Simulation summary

- Mg3Pb3Se5Te (space group P3m1): DFT (PBEsol) volume 32.3 Å³/atom
- PtAu2O5 (space group C2/m): r2SCAN meta-GGA volume 15.3 Å³/atom
- MnInSnCl5 (space group C2/c): r²SCAN+U+rVV10 volume 30.1 Å³/atom
- BaSr3Te2Br4 (space group Pm): HSE06+D3(BJ) volume 36.2 Å³/atom